Calculated properties

1. ordered Cs0.5Rb0.125K0.375Br (space group R-3m, rhombohedral): r²SCAN+rVV10 distance to the next valence band 0.00 eV
2. Sr2GeP2 (space group P21/c, monoclinic): r²SCAN+rVV10 distance to the next valence band 0.00 eV
3. C4H8BF4N5 (space group P-1): r²SCAN+rVV10 distance to the next valence band 0.01 eV
4. calcium tin telluride CaSn3Te4 (space group Cmmm, orthorhombic): r²SCAN+rVV10 distance to the next valence band 1.65 eV
5. scandium nickel bismuth antimonide Sc2Ni2BiSb (space group Pm, monoclinic): r2SCAN meta-GGA distance to the next valence band 0.00 eV
6. Hf2ON2 (space group P1): r2SCAN meta-GGA distance to the next valence band 0.11 eV
7. C17H13BrN4O2 (space group P-1, triclinic): r²SCAN+rVV10 distance to the next valence band 0.10 eV
8. Cs2NaLuAs2 (space group Ibam): r²SCAN+rVV10 distance to the next valence band 0.45 eV
9. potassium beryllium scandium selenide KBeScSe3 (space group Cmcm, orthorhombic): r2SCAN meta-GGA distance to the next valence band 0.12 eV
10. K2PtAs2 (space group Cmcm): r²SCAN+rVV10 distance to the next valence band 0.92 eV
11. silver palladium chloride Ag2PdCl6 (space group Pnnm, orthorhombic): r2SCAN meta-GGA distance to the next valence band 0.00 eV
12. K3PmTm2O6 (space group C2/m): r2SCAN meta-GGA distance to the next valence band 0.00 eV